DFT results

We ran r²SCAN on SrBe3O4 in P-62c and found that its calculated min. direct gap is 4.65 eV. We ran r²SCAN on rhombohedral Ba₃P₂O₆ in R3̄m and found that its calculated min. direct gap is 2.92 eV.